Calculated properties

Compound, Symmetry, System, Method, Remark, Result
C2/m CuAl(11-2) on Fm-3m NdSe(100), -, -, r2SCAN+rVV10, -, work of separation 1.55 J/m²; shortest distance across 2.49 Å; contact potential 1.79 eV
BaBiO₃ (111) with a cubic ZrO₂ (110) overlayer, -, -, r2SCAN+rVV10 with HSE06 band edges, -, valence offset (film less substrate) -1.80 eV; conduction offset (film less substrate) 2.61 eV
TiPSe, Immm, -, PET-OMat-S (machine-learned potential), -, volume 16.8 Å³ per atom
SrHgSn₂, Cmcm, -, DFT-PBEsol, -, formation energy -0.43 eV per atom
ZrTiSi₄, Amm2, -, DFT-r2SCAN, -, permittivity at 633 nm (ε1) 11; permittivity at 633 nm (ε2) 24
Zn₂P₂S₆, C2/m, "vacant S site (Va_S), 8j site at (0.25, 0.33, 0.25), most favorable growth conditions for the defect", r2SCAN+rVV10 with HSE06 band edges, further charges may be stable, formation energy with Fermi level at valence band top (charge 0) 0.72 eV
YRu2Zn2C, P4/mmm, "In substituting for Zn, 12.5% In", DFT-r2SCAN, -, density of states within about 0.4 eV of the Fermi level 0.405 states/eV per atom
Al₅As₃Sb₂, Cm, -, HSEsol, -, theoretical smallest direct gap 1.781 eV
Si, -, pair made of a C interstitial and a substitutional Te impurity (Cᵢ–Te_Si), DFT-r2SCAN, the host may rearrange around Te_Si–C_i(+1); the host may rearrange around Te_Si–C_i(0), transition level above valence band (+1/0) 0.36 eV
WMo₃O₈, Immm, -, DFT-PBEsol, -, volume 10.9 Å³ per atom
(001)-oriented marcasite-type NiSe₂ surface, -, spin-unpolarized, DFT-PBEsol, -, surface energy 0.52 J/m²
Ti2NiPd6, Fmmm, -, DFT-r2SCAN, -, unscreened plasma energy of free electrons 3.58 eV; least unscreened plasma energy over polarisations 3.15 eV; lowest plasmon 9.30 eV; sunlight absorbed by an opaque piece 39 %; daylight through a 10 nm film 15 %; width of hyperbolic range 0.00 eV
C₅H₃BrO₂, Pna2₁, -, r2SCAN+rVV10, -, hole mass (along c) 4.3 m_e; hole mass (along b) 7.9 m_e; hole mass (along a) 31 m_e
Y₂Zr₃Ga₄, P2₁/c, -, DFT-r2SCAN, -, states at the Fermi level per eV per atom of its element (Y 4d) 0.65; states at the Fermi level per eV per atom of its element (Zr 4d) 0.82; states at the Fermi level per eV per atom of its element (Ga 4s) 0.009; states at the Fermi level per eV per atom of its element (Ga 4p) 0.24
CaCdAlSiAs, P3m1, -, a fit to the RPA's screening (on r2SCAN's bands), -, inverse range of the screening 1.21 Å⁻¹
B2 YRh, Pm3̄m, -, DFT-r2SCAN, -, bulk modulus 117 GPa